DFT results

Formula  Symmetry  Case  Method  Result
tetragonal ZrNi2Si2  I4/mmm  +2.4% biaxial strain in the (001) plane, other dimensions held  r²SCAN  density of states within about 0.2 eV of the Fermi level 0.530 states/eV per atom; energy relative to the unstrained cell 17.91 meV/atom; mean in-plane stress, positive in tension 8.364 GPa
Bi2O2S  Pnnm  -  r²SCAN  mean Bader charge (Bi) 1.81 e; mean Bader charge (O) -1.24 e; mean Bader charge (S) -1.14 e